Computed values

Within r²SCAN, hexagonal KAs$_4$O$_6$(N$_3$) in P6/mmm is found to have a unit cell volume (Z = 1) of 226.8 Å³.
hexagonal Y$_2$HfCu$_6$ in P6/mmm was studied in r2SCAN+D3(BJ)-ATM+SOC, where its cell volume V (9 atoms) equals 150.6 Å³ and its volume per atom equals 16.73 Å³.
Within r²SCAN, orthorhombic VIrSi in Pnma is found to have a unit cell volume of 168.5 Å³, a number of atoms in the cell of 12 and a volume per atom of 14.04 Å³.
Within GFN1-xTB (tight binding), rhombohedral ordered Sn$_{0.3}$Ge$_{0.1}$Si$_{0.6}$ in R3m is found to have a volume of the unit cell (hexagonal axes) of 745.0 Å³ and a number of atoms in the cell of 30.
NaHoWO4(SeO4) in I-4 was studied in r²SCAN, where its conventional cell volume equals 294.0 Å³, its number of atoms in the cell equals 24 and its volume per atom equals 12.25 Å³.
Zr3Pt4As4 in I-42m was studied in r²SCAN, where its unit cell volume equals 458.1 Å³, its number of atoms in the cell equals 22 and its volume per atom equals 20.82 Å³.
monoclinic Al$_2$SnS$_4$ in C2/c was studied in HSE, where its cell volume (Z = 4) equals 645.7 Å³.
Within PBEsol+D3, monoclinic Hg$_2$Al$_3$InTe$_8$ in C2 is found to have a volume of the unit cell of 886.3 Å³ and a number of atoms in the cell of 28.
Within CHGNet 0.3.0 (machine-learned potential), L12 Pt$_3$Ga in Pm$\bar{3}$m is found to have a cell volume of 61.46 Å³ and a number of atoms in the cell of 4.
Within rev-vdW-DF2, MoSeTe in P-3m1 is found to have a unit cell volume (Z = 4) of 274.2 Å³ and a volume per atom of 22.85 Å³.
2H-MoSSe in P6$_3$mc was studied in GFN1-xTB (tight binding) (remark: doubtful: it relaxed to a cell whose proportions differ from the given one's by over 8%), where its volume of the conventional unit cell equals 113.4 Å³ and its number of atoms in the cell equals 6.
Within SevenNet-0 (machine-learned potential), Ba2SrAl2O6 in C2/m is found to have a unit-cell volume of 385.1 Å³, a number of atoms in the cell of 22 and a volume per atom of 17.50 Å³.
Within r²SCAN, ordered Hf$_{0.5}$Zr$_{0.5}$O$_2$ in I$\bar{4}$m2 is found to have a unit cell volume of 169.2 Å³, a number of atoms in the cell of 12 and a volume per atom of 14.10 Å³.
NdAlSi2 in P-3m1 was studied in HSE, where its unit cell volume (8 atoms) equals 164.3 Å³ and its volume per atom equals 20.54 Å³.
Within r²SCAN, rhombohedral Ni$_3$Cu$_5$ in R$\bar{3}$m is found to have a unit cell volume (hexagonal axes, Z = 3) of 265.7 Å³.
cubic GeTe was studied in r²SCAN, where its unit cell volume (Z = 4) equals 213.3 Å³ and its volume per atom equals 26.67 Å³.
Within r2SCAN+D3(BJ), trigonal TiSSe in P$\bar{3}$m1 is found to have a unit cell volume of 122.9 Å³ and a number of atoms in the cell of 6.
Within GGA-PBEsol, corundum-type In$_2$O$_3$ in R$\bar{3}$c is found to have a unit-cell volume (hexagonal axes, Z = 6) of 383.7 Å³.
monoclinic La$_2$Nb$_2$O$_7$ in C2/m was studied in MACE-MPA-0 (machine-learned potential), where its volume of the conventional unit cell equals 400.6 Å³ and its number of atoms in the cell equals 22.
skippenite (Bi$_2$Se$_2$Te) was studied in LDA, where its cell volume V (hexagonal axes, 15 atoms) equals 435.7 Å³.
tetragonal BaSnF4 was studied in PBE+D3(BJ), where its conventional cell volume equals 211.1 Å³, its number of formula units Z equals 2 and its volume per atom equals 17.59 Å³.
Within r2SCAN+rVV10, orthorhombic Zr$_4$AlN$_2$ in Cmcm is found to have a volume of the conventional unit cell of 440.7 Å³ and a number of atoms in the cell of 28.
NbPt3 in P21/m was studied in GGA-PBE, where its unit cell volume (Z = 4) equals 255.0 Å³ and its volume per atom equals 15.94 Å³.
monoclinic Al$_2$Te$_3$ in Cc was studied in LDA, where its unit cell volume equals 602.6 Å³ and its number of formula units Z equals 4.
Within r²SCAN, tetragonal LiAlC in P4/nmm is found to have a cell volume of 67.98 Å³ and a number of atoms in the cell of 6.
Within GGA-PBEsol, tetragonal LaTiO$_2$Te in P4/mmm is found to have a cell volume (Z = 1) of 90.85 Å³.
Within SCAN, hexagonal ordered ScTe$_{0.5}$S$_{0.5}$ in P6$_3$/mmc is found to have a volume of the conventional unit cell (8 atoms) of 168.1 Å³.
Within r²SCAN, tetragonal RbNa$_2$Au$_2$ in I4/mmm is found to have a volume of the conventional unit cell (Z = 2) of 293.0 Å³.
Within HSEsol, monoclinic Ir$_2$Pd$_3$ in C2/m is found to have a conventional cell volume (Z = 2) of 140.8 Å³.
Within PBEsol+D3, ZnSe in C222 is found to have a unit cell volume of 241.9 Å³ and a number of formula units Z of 6.
monoclinic In$_5$Te$_6$ in C2/m was studied in GGA-PBEsol, where its cell volume V equals 658.2 Å³ and its number of atoms in the cell equals 22.
monoclinic Ti$_2$TaN$_2$ in C2/m was studied in r²SCAN, where its volume of the conventional unit cell (Z = 24) equals 1378 Å³.